Calculated properties

Task: estimate the WC result for NiSn$_{2}$ (Pnnm, #58).
Answer: N(E) within ~0.2 eV of E$_{F}$ 0.428 states/eV per atom

Q: What does DFT (PBEsol) give for Al$_{3}$AsP$_{2}$ (C222, #21) (under an applied pressure of 3 GPa)?
A: The wavenumber of the lowest-lying optical phonon at the Brillouin zone centre (negative if imaginary) is 94.96 1/cm, the mean κ$_{lat}$ (T = 300 K) is 35.79 W/(m K) and the average lattice thermal conductivity of the isotopically pure crystal at room temperature is 35.79 W/(m K).

Task: estimate the DFT (r2SCAN) result for D019 Fe3Sn (P63/mmc).
Answer: normalized volume derivative of the magnetic moment, (V/M)(dM/dV) 0.55 and bulk modulus 118 GPa

Task: estimate the DFT (r2SCAN) result for N$_{3}$NbSr$_{2}$ (C2/c, #15).
Answer: thermal expansion coefficient along the a axis at room temperature 3.8 ppm/K, linear thermal expansion coefficient α$_{b}$ at room temperature 12.2 ppm/K and c-axis CTE at room temperature 12.6 ppm/K

Task: estimate the TASK result for GeSi$_{6}$Sn (R3m, #160).
Answer: computed band-gap energy 0.61 eV

Q: What does r2SCAN+U give for orthoferrite SmFeO$_{3}$ (at 300 kelvin)?
A: The a-axis lattice thermal conductivity of a single 100 nm grain is 3.7 W/(m K), the lattice thermal conductivity along the b axis within a single 100 nm grain is 4.2 W/(m K) and the c-axis lattice thermal conductivity of a single 100 nm grain is 3.9 W/(m K).

Q: What does r2SCAN+rVV10 give for cadmium hydroxyfluoride (Cd(OH)F) (P-3m1, #164)?
A: The modulus of rigidity (G) is 21 GPa and the E is 56 GPa.

Q: What does hybrid DFT (HSE06) give for Tl2TeI6 (P21/c)?
A: The ΔH$_{f}$ is -0.42 eV/atom.